Simulation summary

| formula | system | method | remark | result |
|---|---|---|---|---|
| amorphous AlN | As on Al's site, mean over sites | HSE | this method missed its lab check in oxides; a learned potential made the glass; only 3 of 6 sites gave a value | Et − EV, vertical transition 0 → +1 0.61 eV; vertical CTL (0 → +1) depth from the CBM 2.99 eV |
| melt-quenched amorphous zirconium-oxygen (33.3 at.% Zr and 66.7 at.% O) | Ag_{Zr} defect, site-to-site average | HSE | this method missed its lab check; a learned potential made the glass | Et − EV, vertical transition -2 → -3 3.68 eV; vertical CTL (-2 → -3) depth from the CBM 1.53 eV; Et − EV, vertical transition -3 → -2 1.07 eV; vertical CTL (-3 → -2) depth from the CBM 4.14 eV |
| melt-quenched amorphous strontium-titanium-oxygen (20 at.% Sr, 20 at.% Ti and 60 at.% O) | Ga_{Ti} defect, site-to-site average | HSE | this method missed its lab check; a learned potential made the glass; only 1 of 6 sites gave a value | Et − EV, vertical transition -1 → 0 0.11 eV; vertical CTL (-1 → 0) depth from the CBM 4.53 eV |
| melt-quenched amorphous aluminum-hafnium-oxygen (25 at.% Al, 12.5 at.% Hf and 62.5 at.% O) | N_{O} defect, site-to-site average | HSE | this method missed its lab check; a learned potential made the glass; often inside a band | Et − EV, vertical transition 0 → +1 -0.14 eV; vertical CTL (0 → +1) depth from the CBM 5.86 eV |
| melt-quenched amorphous lanthanum-hafnium-oxygen (18.2 at.% La, 18.2 at.% Hf and 63.6 at.% O) | O_{i} defect, site-to-site average | HSE | this method missed its lab check; a learned potential made the glass | Et − EV, vertical transition +1 → 0 2.63 eV; vertical CTL (+1 → 0) depth from the CBM 2.70 eV; Et − EV, vertical transition -1 → -2 3.02 eV; vertical CTL (-1 → -2) depth from the CBM 2.31 eV |
| melt-quenched amorphous tantalum-oxygen (28.6 at.% Ta and 71.4 at.% O) | Re_{Ta} defect, site-to-site average | HSE | this method missed its lab check; a learned potential made the glass; only 1 of 6 sites gave a value | Et − EV, vertical transition -1 → -2 5.07 eV; vertical CTL (-1 → -2) depth from the CBM -0.22 eV |
| amorphous LaAlO3 | interstitial Ti, mean over sites | HSE | this method missed its lab check; a learned potential made the glass; only 1 of 6 sites gave a value | Et − EV, vertical transition +3 → +2 4.52 eV; vertical CTL (+3 → +2) depth from the CBM 0.78 eV; Et − EV, vertical transition +2 → +1 5.22 eV; vertical CTL (+2 → +1) depth from the CBM 0.07 eV |
| melt-quenched amorphous silicon-oxygen (33.3 at.% Si and 66.7 at.% O) | La_{Si} defect, site-to-site average | HSE | this method missed its lab check; a learned potential made the glass; HSE06 spreads holes too much in silica | Et − EV, vertical transition 0 → -1 4.62 eV; vertical CTL (0 → -1) depth from the CBM 2.87 eV; Et − EV, vertical transition -1 → 0 1.24 eV; vertical CTL (-1 → 0) depth from the CBM 6.25 eV |
| melt-quenched amorphous indium-gallium-zinc-oxygen (14.3 at.% In, 14.3 at.% Ga, 14.3 at.% Zn and 57.1 at.% O) | N_{O} defect, site-to-site average | HSE | this method missed its lab check; a learned potential made the glass; often inside a band | Et − EV, vertical transition 0 → -1 2.97 eV; vertical CTL (0 → -1) depth from the CBM -0.33 eV |
| amorphous WO3 | H on O's site, mean over sites | HSE | this method missed its lab check; a learned potential made the glass; only 1 of 6 sites gave a value | Et − EV, vertical transition -1 → 0 2.39 eV; vertical CTL (-1 → 0) depth from the CBM 1.46 eV |
| melt-quenched amorphous hafnium-silicon-nitrogen-oxygen (18.2 at.% Hf, 18.2 at.% Si, 18.2 at.% N and 45.5 at.% O) | S_{O} defect, site-to-site average | HSE | this method missed its lab check in oxides; a learned potential made the glass; only 1 of 6 sites gave a value | Et − EV, vertical transition +2 → +1 3.61 eV; vertical CTL (+2 → +1) depth from the CBM 0.56 eV; Et − EV, vertical transition +1 → +2 -0.16 eV; vertical CTL (+1 → +2) depth from the CBM 4.46 eV; Et − EV, vertical transition 0 → +1 0.37 eV; vertical CTL (0 → +1) depth from the CBM 3.94 eV |
| melt-quenched amorphous aluminum-silicon-oxygen (25 at.% Al, 12.5 at.% Si and 62.5 at.% O) | La_{Al} defect, site-to-site average | HSE | this method missed its lab check; a learned potential made the glass; HSE06 spreads holes too much in silica | Et − EV, vertical transition +1 → 0 2.67 eV; vertical CTL (+1 → 0) depth from the CBM 3.07 eV |
| amorphous ZrSiO4 | Ge on Si's site, mean over sites | HSE | this method missed its lab check; a learned potential made the glass | Et − EV, vertical transition -1 → 0 1.97 eV; vertical CTL (-1 → 0) depth from the CBM 3.60 eV; Et − EV, vertical transition -2 → -1 1.72 eV; vertical CTL (-2 → -1) depth from the CBM 3.85 eV |
| melt-quenched amorphous hafnium-silicon-oxygen (16.7 at.% Hf, 16.7 at.% Si and 66.7 at.% O) | Ta_{Hf} defect, site-to-site average | HSE | this method missed its lab check; a learned potential made the glass; only 3 of 6 sites gave a value | Et − EV, vertical transition +1 → 0 5.47 eV; vertical CTL (+1 → 0) depth from the CBM 0.47 eV |
| melt-quenched amorphous gallium-oxygen (40 at.% Ga and 60 at.% O) | F_{O} defect, site-to-site average | HSE | this method missed its lab check; a learned potential made the glass; only 3 of 6 sites gave a value | Et − EV, vertical transition -1 → 0 1.55 eV; vertical CTL (-1 → 0) depth from the CBM 2.24 eV |
| amorphous HfO2 | P on O's site, mean over sites | HSE | this method missed its lab check; a learned potential made the glass; only 3 of 6 sites gave a value | Et − EV, vertical transition +1 → 0 4.95 eV; vertical CTL (+1 → 0) depth from the CBM 0.69 eV |